Calculated properties

Within TASK, orthorhombic InAl2N3 (Cmc2_1, #36) is found to have a computed excess of the least direct gap over the band gap in TASK of 0.00 eV.
Within TASK, tetragonal CaHo2ZrN4 (I-4m2, #119) (remark: 4f levels left out) is found to have a computed excess of the least direct gap over the band gap in TASK of 0.00 eV.
Within TASK, trigonal NaLi2In3Se3S3 (P31m, #157) is found to have a computed excess of the least direct gap over the band gap in TASK of 0.58 eV.
Within TASK, AgAlO2 (Pna21) is found to have a computed excess of the least direct gap over the band gap in TASK of 0.21 eV.